First-principles data

DFT (r2SCAN) predicts that AlH₆K₂Li (Fm3̄m, No. 225) has a total spin moment per formula unit of 0.00 μB.

r²SCAN+rVV10 gives CaCl₂CsI (Cmcm, No. 63) a total spin moment per formula unit of 0.00 μB.

DFT-LDA predicts that AlGeTi (P6̄2m, No. 189) has a total spin moment per formula unit of 0.00 μB.

BEEF-vdW gives Ga₄MnRh₂ (P4/mmm, No. 123) a total spin moment per formula unit of 0.00 μB.

DFT (r2SCAN) gives double perovskite Sr2AlTaO6 (Fm-3m) a total spin moment per formula unit of 0.00 μB.

LDA+U gives MnO₈PtS₂ (C2/m, No. 12) (remark: doubtful: a missing or small moment may come from starting with too little spin, or none; another spin order may be lower) a total spin moment per formula unit of 4.98 μB.

DFT (r2SCAN) predicts that GaNbWO6 (Cmmm) has a total spin moment per formula unit of 0.00 μB.

revPBE predicts that Mn₄Nb₂O₉ (P3̄c1, No. 165) (remark: in its own antiferromagnetic order) has a total spin moment per formula unit of 0.00 μB.

DFT (r2SCAN) gives CZr₃ (R3̄m, No. 166) a total spin moment per formula unit of 0.00 μB.

DFT (r2SCAN) predicts that ThYZn₁₇ (R3m, No. 160) has a total spin moment per formula unit of 0.00 μB.

DFT (r2SCAN) gives GeS₄Sc₅ (I4/m, No. 87) a total spin moment per formula unit of 0.00 μB.

DFT (r2SCAN) gives PtAu (P4/mmm) a total spin moment per formula unit of 0.00 μB.

DFT (r2SCAN) predicts that Li2CuGe (Fm-3m) has a total spin moment per formula unit of 0.00 μB.

DFT (r2SCAN) predicts that Sn₃Ti₂ (Cmce, No. 64) has a total spin moment per formula unit of 0.00 μB.

DFT (r2SCAN) gives EuP₄Rh₄Sr (P4/mmm, No. 123) a total spin moment per formula unit of 0.00 μB.

DFT (r2SCAN) predicts that AuBa (Pnma, No. 62) has a total spin moment per formula unit of 0.00 μB.

r²SCAN+rVV10 gives cesium dibromoiodate(I) (Pbam, No. 55) a total spin moment per formula unit of 0.00 μB.

DFT (r2SCAN) predicts that Cr₂MoO₆ (Pbcn, No. 60) has a total spin moment per formula unit of 0.00 μB.

r²SCAN+rVV10 predicts that MgMnSe₆Ta₂ (R3̄m, No. 166) (remark: the magnetic order is undecided) has a total spin moment per formula unit of 3.01 μB.

DFT (r2SCAN) predicts that Ca₅Ge₃O₁₁ (P1̄, No. 2) has a total spin moment per formula unit of 0.00 μB.

DFT (PBE) predicts that HfMo₂O₈Ti (P2, No. 3) (remark: another spin order may be lower) has a total spin moment per formula unit of 3.88 μB.

r²SCAN+U predicts that LiNbO3-type nickel titanium oxide has a total spin moment per formula unit of 0.00 μB.

hybrid DFT (HSE06) predicts that NiO₄Sr₂ (I4/mmm, No. 139) has a total spin moment per formula unit of 0.11 μB.

vdW-DF2 predicts that Co₂GeMn₄Si (P4̄m2, No. 115) has a total spin moment per formula unit of 6.0 μB.